compound	space group	case	theory	remark	result
monoclinic GaIrLa3	C2/m	-	r2SCAN	-	saturation magnetization 0.002 T; Fermi-level spin polarization -2 %
Y3Cu3Sb4	I-43d	-	HSE06	-	calculated widest DOS gap near the Fermi level EF 0.645 eV; calculated gap between the highest occupied and lowest unoccupied levels 0.645 eV
orthorhombic Fe2BaOS2	Pmmn	neutral Fe vacancy, iron chemical potential at its upper limit	r2SCAN	-	formation energy before relaxation 1.19 eV; variation of the total magnetic moment 6 μB
rhombohedral CoFeLa2	R3m	-	r²SCAN+rVV10	-	EFG Vzz (Fe) 3.87 ×10²¹ V/m²; ηQ(Fe) 0.00; EFG Vzz (Co) 3.42 ×10²¹ V/m²; ηQ(Co) 0.00; Co quadrupolar coupling constant CQ (absolute value) 34.7 MHz; highest nuclear quadrupole resonance frequency of cobalt 7.44 MHz
HgVS2	Pmc21	no spin	optB86b-vdW	-	density of states within about 0.4 eV of the Fermi energy 0.608 states/eV per atom
tetragonal VTaMgO6	P42nm	-	r2SCAN	-	mean Bader charge on magnesium atoms 1.77 e; mean Bader charge on tantalum atoms 3.04 e; mean Bader charge on vanadium atoms 2.43 e; mean Bader charge on oxygen atoms -1.20 e
orthorhombic Y4O3	Fmmm	-	MACE-MPA-0 (machine-learned potential)	-	volume per atom 16.5 A^3/atom
triclinic Cs2TeSe8	P-1	-	r²SCAN+rVV10	-	EFG Vzz (Cs) -3.03 ×10²¹ V/m²; ηQ(Cs) 0.26; Cs quadrupolar coupling constant CQ (absolute value) 0.252 MHz; highest nuclear quadrupole resonance frequency of cesium 0.054 MHz; EFG Vzz (Te) -102 ×10²¹ V/m²; ηQ(Te) 0.08
tetragonal NiFe	I41/amd	-	r²SCAN+SOC	-	mL(Ni) with spins along the c direction 0.049 μB; orbital magnetic moment of nickel with spins along the a axis 0.050 μB
double perovskite YBa2SbO6	-	Y on the Sb site	r²SCAN with HSE06 band edges	-	number of singly occupied orbitals in the 0 charge state 0.00; number of singly occupied orbitals in the -1 charge state 1; number of singly occupied orbitals in the -2 charge state 0.00
amorphous silicon-nitrogen (42.9 at.% Si and 57.1 at.% N)	-	substitutional Pb on the Si site	HSE06	this method failed its lab check in oxides; a learned potential made the glass; the carrier often lies away from the defect	standard deviation of the thermodynamic transition level ε(+1/0) with respect to the VBM, over sites 0.17 eV
monoclinic Ga3Pt4Ge	Pm	-	r2SCAN	-	compression modulus 124 GPa
orthorhombic CuCo2Y6	Immm	-	r2SCAN	-	shortest Co–Co bond length 2.17 angstrom; distance between the nearest yttrium and cobalt atoms 2.75 angstrom; distance between the nearest yttrium and copper atoms 2.99 angstrom
hexagonal WC(10-10)/cubic CdSe(100) interface	-	-	r²SCAN+rVV10	-	minimum interfacial distance 1.94 angstrom; interface dipole 0.982 eV
orthorhombic TiWSi	Pmmn	in the WMoSi lattice	WC	-	density of states within about 0.2 eV of the Fermi energy 0.569 states/eV per atom
Ba2Ti6O11N2	Cm	holes	HSE06+SOC	-	max. power factor/τ (T = 300 K) 15 ×10¹⁰ W/(m K² s); max. power factor/τ (T = 600 K) 19 ×10¹⁰ W/(m K² s); max. power factor/τ (T = 900 K) 23 ×10¹⁰ W/(m K² s)